Computed values

When orthorhombic Ti3Ir (#71) is calculated with DFT-r2SCAN, the resistivity times mean free path along worst axis is 19.7 ×10⁻¹⁶ Ω m².